crystal, space group, system, theory, remark, work function [eV], experiment
Ta5Al3C, P63/mcm, (21-30) surface, r²SCAN, -, 4.57, -
monoclinic CsW2ReTe3(100) surface, "P21/m, monoclinic", -, r2SCAN+rVV10, -, 2.39, -
tetragonal WSi(001) surface, "P4/nmm, tetragonal", -, r²SCAN, -, 4.21, -
cubic Y3Fe4Ga4(001) surface, "I-43m, cubic", 10.9 Å film, PBEsol, doubtful, 4.56, -
hexagonal Ag2V3S6Te(10-10) surface, "P-62m, hexagonal", 14.1 Å film, HSE06, -, 4.77, -
monoclinic HgIn4Te3(121) surface, "P2/c, monoclinic", -, r2SCAN+rVV10, -, 4.31, -
tetragonal Tl2Pd2O5(110) surface, "P42/mmc, tetragonal", -, r²SCAN, -, 5.71, -
orthorhombic Sc3Mg4Al(011) surface, "Immm, orthorhombic", "terminated by a half layer of Mg, with Sc and Mg beneath", r²SCAN, -, 3.52, -
tetragonal CrRhPt2(212) surface, "P4/mmm, tetragonal", -, r²SCAN, -, 4.74, -
Ti3AlN, Cmcm, (130) surface, r²SCAN, -, 3.94, -
tetragonal BSi2P(110) surface, "I-42d, tetragonal", 5.3 Å film, PBEsol, -, 4.77, -
monoclinic Cu2CdSnSeS3(010) surface, "Cm, monoclinic", "CuS-terminated, with CuS beneath", r²SCAN, -, 5.65, -
Fe6GaSi, P4/mmm, "(101) surface, ending in 2 Fe over GaSi", r²SCAN, -, 3.77, -
orthorhombic Au3CuGa2(001) surface, "Pmmn, orthorhombic", 10.8 Å film, r²SCAN, -, 4.51, -
tetragonal SrAg2Sn2(001) surface, "I4/mmm, tetragonal", "Sr-terminated, with Sn beneath", r²SCAN, -, 2.53, -
hexagonal Ho3Mn3Ga2Si(0001) surface, "P-62m, hexagonal", "Mn3Ga2-terminated, with Ho3Si beneath", r²SCAN, -, 4.03, -
tetragonal YZr2N3(001) surface, "I4/mmm, tetragonal", 20.9 Å film, optB86b-vdW, -, 2.51, -
hexagonal BaPdSb(10-10) surface, "P-6m2, hexagonal", "terminated by a half layer of Ba, with Pd beneath", r2SCAN+rVV10, -, 2.33, -
cubic Ni8N(100) surface, "Fm-3m, cubic", "terminated by 4 Ni, with Ni4N beneath", r²SCAN, -, 4.67, -
rhombohedral Ba2MnIr3O12(0001) surface, "R-3m, rhombohedral", "Ba-terminated, with 3 O beneath", r²SCAN, -, 4.73, -
trigonal Y5N4(0001) surface, "P-3m1, trigonal", -, LDA, -, 4.37, -
tetragonal LiNiRhSb(101) surface, "P4/nmm, tetragonal", no spin, r²SCAN, -, 3.11, -
CoS2Cl2, C2/m, "(001) surface, 20.9 Å film", LDA, -, 5.67, -
Fe4CoGa, P4/mmm, (001) surface, r²SCAN, -, 4.47, -
rhombohedral La2BiTe(11-20) surface, "R-3m, rhombohedral", 4.6 Å film, PBEsol, -, 3.06, -
rhombohedral Co3Ge2(0001) surface, "R-3m, rhombohedral", "terminated by 2 Ge, with 3 Co beneath", r²SCAN, -, 5.06, -
Sc3CuO, Cmcm, "(110) surface, 6.3 Å film", PBEsol, -, 2.86, -
orthorhombic AuSnSb2(100) surface, "Cmmm, orthorhombic", 11.8 Å film, PBEsol, -, 4.12, -
NbRh3, P63/mmc, (10-10) surface, r²SCAN, -, 4.79, -
C54-titanium disilicide(110) surface, -, 4.1 Å film, optB88-vdW, doubtful, 4.00, TiSi2 (Fddd): work function = 3.95 eV
hexagonal InTaS2(0001) surface, "P-6m2, hexagonal", -, r2SCAN+rVV10, -, 3.69, -
hexagonal CaCdSn(10-10) surface, "P-62m, hexagonal", "CaCdSn-terminated, with Cd beneath", r²SCAN, -, 3.58, -